First-principles data

1. SnGe2Se2S [Cmc2_1]: r2SCAN+rVV10 mean electron mass 0.73 m_e
2. Cs2I4O11 [P21/c]: DFT (r2SCAN) mean electron mass 2.40 m_e
3. Ag3MgF6 [P2_1/c]: DFT (r2SCAN) mean electron mass 13.00 m_e
4. Hg2CdZnS4 [I-42m]: DFT (r2SCAN) mean electron mass 0.11 m_e
5. BeCdHgSe3 [P3m1]: GLLB-SC mean electron mass 0.09 m_e
6. LaBi5O9 [Cm]: DFT (r2SCAN) mean electron mass 1.20 m_e
7. NaGaCl3Br [P1]: DFT-PBEsol mean electron mass 0.57 m_e
8. HgZn5Te6 [P3m1]: DFT (r2SCAN) mean electron mass 0.09 m_e